Calculated properties

r²SCAN+rVV10 run on amorphous Si61Y39 oxynitride with 17% N (remark: a learned potential made the glass) finished: phonon entropy at room temperature = 1.92 k_B per atom, zero-point vibrational energy = 89.4 meV per atom
r²SCAN+rVV10 run on amorphous Si56N44 at 2.608 g/cm³ (remark: a learned potential made the glass) finished: phonon entropy at room temperature = 1.50 k_B per atom, zero-point vibrational energy = 95.6 meV per atom
r²SCAN+rVV10 run on a-Se0.5Sb0.31As0.19 (remark: a learned potential made the glass) finished: phonon entropy at room temperature = 5.29 k_B per atom, zero-point vibrational energy = 23.1 meV per atom
r²SCAN+rVV10 run on a-Hf0.8Y0.11Mg0.09O1.86 (remark: a learned potential made the glass) finished: phonon entropy at room temperature = 2.47 k_B per atom, zero-point vibrational energy = 66.7 meV per atom
r²SCAN+rVV10 run on a-Zr0.84Y0.16O1.92 (remark: a learned potential made the glass) finished: phonon entropy at room temperature = 2.29 k_B per atom, zero-point vibrational energy = 67.0 meV per atom
r²SCAN+rVV10 run on amorphous C63H20Si10N7 at 2.733 g/cm³ (remark: a learned potential made the glass; the glass is under strong stress) finished: phonon entropy at room temperature = 0.645 k_B per atom, zero-point vibrational energy = 187 meV per atom
r²SCAN+rVV10 run on a-Sn0.5Zn0.34Al0.16O1.58 (remark: a learned potential made the glass) finished: phonon entropy at room temperature = 2.37 k_B per atom, zero-point vibrational energy = 69.0 meV per atom
r²SCAN+rVV10 run on a-Hf0.55Ba0.39La0.06O1.58 (remark: a learned potential made the glass) finished: phonon entropy at room temperature = 3.03 k_B per atom, zero-point vibrational energy = 56.6 meV per atom
r²SCAN+rVV10 run on amorphous As28Ge17Se55 (remark: a learned potential made the glass) finished: phonon entropy at room temperature = 4.85 k_B per atom, zero-point vibrational energy = 27.7 meV per atom
r²SCAN+rVV10 run on amorphous silicon-nitrogen-hydrogen (44 at.% Si, 23 at.% N and 33 at.% H, mass density 2.417 g cm⁻³) (remark: a learned potential made the glass) finished: phonon entropy at room temperature = 1.34 k_B per atom, zero-point vibrational energy = 137 meV per atom
r²SCAN+rVV10 run on amorphous Si66Mg26La8 oxide (remark: a learned potential made the glass) finished: phonon entropy at room temperature = 1.85 k_B per atom, zero-point vibrational energy = 94.1 meV per atom
r²SCAN+rVV10 run on amorphous carbon-hydrogen (82 at.% C and 18 at.% H, mass density 2.378 g cm⁻³) (remark: a learned potential made the glass) finished: phonon entropy at room temperature = 0.551 k_B per atom, zero-point vibrational energy = 194 meV per atom